orthorhombic IrSbSe in Pca2$_1$, orthorhombic; DFT (r2SCAN); largest principal effective mass of holes 0.61 m₀; VB1–VB2 splitting at the VBM 0.41 eV; closest approach in energy of the next band to the lowest conduction band in the vicinity of the CBM 0.45 eV; minimum VB1–VB2 splitting over states near the VBM 0.08 eV; averaged effective mass of the heavier carrier type (electron or hole) 0.71 m₀